First-principles data

Formula & Symmetry & Functional & Volume-specific absorption cross-section σ$_{abs}$/V of a small sphere in H₂O (400–700 nm) [μm²/μm³] & Volume-specific absorption cross-section σ$_{abs}$/V of a small sphere in H₂O (700–1350 nm) [μm²/μm³] \\
\hline
TaAuZn$_{2}$ & P4/mmm, No. 123 & r2SCAN & 17 & 5.0 \\
ZrAs$_{2}$ & P4/nmm, No. 129 & r2SCAN & 11 & 5.0 \\